According to PBEsol, a neutral Zn vacancy (site 1 of 2) in Pd12Zn3Bi (space group P4/mmm) (32-atom cell) has a N(E) within ~0.4 eV of EF of 0.788 states/eV per atom.
According to r2SCAN, a neutral Zn vacancy in Mg3Zn2Sn (space group P4/mmm) (54-atom cell) (remark: doubtful) has a N(E) within ~0.4 eV of EF of 0.299 states/eV per atom.
According to r²SCAN+U, Na6MnO4 (space group P6_3mc) has an average phonon frequency of the Na atoms of 199 cm-1, an average phonon frequency of the Mn atoms of 216 cm-1 and an average phonon frequency of the O atoms of 312 cm-1.
At the r²SCAN+rVV10 level, P63/mmc V2AlC(0001) on Fm-3m Co2FeGa(111) shows a work of separation of 4.59 J m-2, a minimum distance across the interface d_min of 2.34 Å and a ΔΦ (V2AlC relative to Co2FeGa) of -0.02 eV.
According to r²SCAN+U, KNiO2 (space group C2/m) (remark: the magnetic order is undecided) has a maximum on-site magnetic moment of 0.83 μB, a net magnetization of 0.17 T and an energy of the lowest non-ferromagnetic order relative to the ferromagnetic state of 0.0 meV per magnetic atom.
At the r2SCAN level, ordered Ba0.5Sr2.5Ga2 (space group C2/m) shows a Ba 5p orbital occupancy per atom of 5.9, a normalized first moment of the occupied Ba 5p projected density of states about EF of -13.99 eV, a Ga 4s orbital occupancy per atom of 1.7, a normalized first moment of the occupied Ga 4s projected density of states about EF of -5.70 eV, a Ga 4p orbital occupancy per atom of 3.0 and a normalized first moment of the occupied Ga 4p projected density of states about EF of -1.10 eV.
At the r²SCAN+D4 level, Zn2Hg2Se2STe (space group Pm) (remark: doubtful: the gap is so narrow that the bands may be inverted) shows a hole effective mass (harmonic mean over directions) of 0.093 m_e.
At the HSE06 level, a (1 0 0) slab of MnCr2TeO8 (space group Cmmm) (9.5 Å thick) (remark: not the ground state; doubtful) shows a CBM depth below vacuum of 5.48 eV.
According to r²SCAN+rVV10, SnNbTe2 (space group P-6m2) has a tin electric field gradient (Vzz) of 9.89 ×10²¹ V/m², a ηQ(Sn) of 0.00, a niobium electric field gradient (Vzz) of -5.41 ×10²¹ V/m², a ηQ(Nb) of 0.00, an absolute value of eQV_zz/h at the niobium nucleus of 41.9 MHz and a highest-frequency Nb NQR line of 6.98 MHz.
At the r²SCAN+rVV10 level, C6H4Cl2N2Ni (space group Pnma) shows an electron effective mass along b of 1.4 m_e and an electron effective mass along [100] of 14 m_e.
According to r²SCAN+rVV10, trigonal GST-225 has a volume per atom of 30.2 Å³ per atom.
According to PBEsol, GdRu2 (space group P63/mmc) has a cell parameter a of 5.211 Å and a c-axis lattice parameter of 8.851 Å. Experimentally, GdRu2 (P63/mmc) has a = 5.276, c = 8.904 Å (MgZn2 type (C14)).
According to r2SCAN, LaY3Ge2Mo2O16 (space group C2) ((010) biaxial strain, ε = +3%) has a cell parameter a of 7.521 Å, a lattice parameter b of 10.89 Å, a c-axis lattice parameter of 7.494 Å, a crystallographic density Dx of 5.404 g/cm^3, a mean nearest-neighbour distance of 1.889 Å and a shortest Ge–neighbor distance in the first coordination shell of 1.789 Å.
At the r²SCAN+rVV10 level, Cs3TbAc2Se6 (space group C2/m) shows a ΔHf of -2.07 eV/atom.
According to HSE06, Ta3GaC2 (space group P6_3/mmc) has a N(E) within ~0.4 eV of EF of 0.127 states/eV per atom.
At the r²SCAN with HSE06 band edges level, a missing Se atom (v_Se) in ordered Mg0.2Zn0.8Se (space group P3m1) (Wyckoff position 1a at (0, 0, 0.13), chemical potentials most favourable to the defect) shows an energy of defect formation with the Fermi level at the gap centre of 1.77 eV.